We ran r2SCAN meta-GGA on cubic K2IrH6 [Fm-3m] and found that its cohesive energy Ec including the spin-orbit interaction is 2.69 eV atom⁻¹.
We ran r2SCAN meta-GGA on monoclinic PtScF7 [P2_1/c] and found that its cohesive energy Ec including the spin-orbit interaction is 4.43 eV atom⁻¹.